{"compound": "crystalline PtTa on amorphous HfSiO4 with 4.5 O/nm² between them", "method": "DFT-r2SCAN", "remark": "a learned potential made the glass", "vacuum WF of the gate electrode with the dielectric removed [eV]": 5.498, "ideal work of separation with unrelaxed surfaces [J/m²]": 1.585}
{"compound": "Sr2Pt4In3Sb", "space_group": "P-4m2", "method": "DFT-r2SCAN", "density of states at the Fermi level [per eV per atom]": 0.34}
{"compound": "rhombohedral PdMgSr3O6", "space_group": "R-3c", "method": "GW (G0W0@r²SCAN)", "theoretical lowest direct bandgap [eV]": 4.44, "QP weight at the VBM": 0.75, "quasiparticle weight at the conduction band minimum": 0.76, "theoretical band gap in the presence of spin-orbit coupling [eV]": 4.42, "theoretical spin-orbit-corrected direct band-gap energy [eV]": 4.42}
{"compound": "rhombohedral SnSTe", "space_group": "R3m", "system": "Ga-on-Sn substitution (Ga_Sn) (3-fold site), on 1 of 8 sublattice sites", "method": "AM05", "DOS within ~0.4 eV of EF [states/eV per atom]": 0.348}
{"compound": "Ag2MgIn4Te4Se4", "space_group": "P-42m", "method": "r²SCAN+D4", "mass density [g/cm3]": 5.44, "E_hull (compound itself excluded from the hull) [meV atom⁻¹]": 33}
{"compound": "orthorhombic Pt3SrP", "space_group": "Cmcm", "method": "DFT-r2SCAN", "CIE L*": 77, "redness (a*)": -1, "b*": 1, "C* value in CIELAB color space": 2}
{"compound": "wurtz-stannite CdLi2SiS4", "system": "F-on-S substitution (F_S), 4b site (0.22, 0.83, 0.88)", "method": "r²SCAN with HSE06 band edges", "(+1/-1) thermodynamic transition level above the valence band edge [eV]": 2.65, "(+1/-1) thermodynamic transition level below the conduction band edge [eV]": 1.21}
{"compound": "monoclinic SnSi2Ge3", "space_group": "Cm", "system": "biaxially strained by +1% in the (001) plane", "method": "DFT-r2SCAN", "frequency of the lowest Γ-point optical mode (negative values denote imaginary frequencies) [cm-1]": 73.74}